[r²SCAN] HfAgZn14 (Amm2, no. 38): interband imaginary permittivity ε″ at 3 eV = 17, interband imaginary permittivity ε″ at 5 eV = 3.4
[r²SCAN+U] Ca2MnNpO6 (R-3): electron density-of-states effective mass = 1.7 m_0, conduction band effective density of states Nc at 300 K = 5.7e+19 per cm³, ΔE to next CB (same spin) = 0.16 eV, energy separation to the opposite-spin conduction band minimum = 0.33 eV, valence-band hole effective mass = 2.4 m_0, hole DOS mass mdh = 3.4 m_0